DFT results

With DFT (r2SCAN), we obtain for antiperovskite Nd3InN a bulk resistivity at room temperature of 31.0 micro-ohm cm.

Calculations on Ca3Ga4Ge4 in C2/m, No. 12 with DFT (r2SCAN) yield a resistivity–mean free path product along the worst axis of 49.1 ×10⁻¹⁶ Ω m².

With hybrid DFT (HSE06), we obtain for Ba3CrZr2O9 in C2/m a calculated min. direct gap of 2.18 eV.

With DFT (r2SCAN), we obtain for a Ca5Pt2(001) slab in C2/c, No. 15 (terminated by half a plane of Ca over Ca and CaPt) a surface relaxation Δz of the outer Ca atoms (relative to the slab center, outward positive) of -0.24 angstrom.